We ran r²SCAN on the Ru3W–amorphous hafnium oxide interface (remark: a learned potential made the glass) and found that its Φ_m,vac (separated metal slab) is 4.44 eV and its unrelaxed interfacial separation energy per unit area is 2.17 J/m². When Mg substituting for Ca in orthorhombic Ca2Sn (site 4c at 0.16 0.25 0.57, in the growth that favours it most) is calculated with r2SCAN with HSE06 band edges, the energy of formation for net charge 0 with the electron chemical potential at the VBM is 0.18 eV. We ran r²SCAN on a ditantalum silicide/silicon(100) Schottky contact, with interfacial Cl and found that its energy per unit interface area is 1.33 J/m². When a nickel(001) coating on baddeleyite-structured hafnium oxide (111) is calculated with r2SCAN+rVV10 (remark: this method failed a lab check: a work of adhesion's change between two substrates), the W_sep is 1.59 J/m², the min(W_sep, 2γ_metal) is 1.59 J/m² and the contact angle θ is 117 °. We ran r²SCAN on ordered Cs0.5Na0.5ScIr5Ge2 in P4/mmm and found that its average surface energy of the equilibrium crystal shape is 0.72 J/m², its dominant facet family's share of the equilibrium crystal shape (ECS) area is 69 %, its degree of flatness of the equilibrium particle shape is 4.32, its elongation of the equilibrium crystal habit is 1, its equilibrium crystal shape (ECS) sphericity Ψ is 0.66 and its energy of formation for a particle 5 nanometres in size is -0.273 eV per atom. We ran r2SCAN+rVV10 with HSE06 band edges on a film of orthorhombic germanium selenide (100) on tetragonal Ca4Sb2O(001) and found that its valence band offset E_v(GeSe) − E_v(Ca4Sb2O) is -0.39 eV and its conduction band offset E_c(GeSe) − E_c(Ca4Sb2O) is -0.42 eV. We ran r²SCAN on beta-Al2Ca3N4 (at 600 K) and found that its median heat-carrier MFP is 12 nm, its median v_g of heat-carrying phonons is 4.4 km s⁻¹ and its κ-weighted median phonon relaxation time is 2.4 ps. We ran r2SCAN+U on Bi2MnPd3O8 in P-1 and found that its stiffness matrix element C24 is -5.1 GPa, its stiffness matrix element C25 is 9.2 GPa, its stiffness matrix element C26 is 14.2 GPa, its stiffness matrix element C34 is 27.7 GPa, its stiffness matrix element C35 is -3.4 GPa and its stiffness matrix element C36 is -1.3 GPa. When Re substituting for Mo in ordered MoSe1.5S0.5 in P3m1 (site 1b at 1/3 2/3 0.49, in the growth that favours it most) is calculated with r2SCAN+rVV10 with HSE06 band edges (remark: further charges may be stable), the energy of defect formation with the Fermi level at the gap centre is 0.47 eV. When the BaMo6S8(11-20) surface in R-3 (S-terminated, with MoS beneath) is calculated with r²SCAN, the vertical relaxation of surface sulfur (negative towards the centre of the slab) is 0.03 Å. We ran r2SCAN+rVV10 on a palladium(001) coating on rutile-structured germanium dioxide (110) (remark: this method failed a lab check: a work of adhesion's change between two substrates) and found that its W_sep is 1.42 J/m², its min(W_sep, 2γ_metal) is 1.42 J/m² and its contact angle θ is 109 °. When PdPt5 in C2/m (-2.25% uniaxial strain along [010]) is calculated with PBEsol, the calculated band gap is 0.00 eV.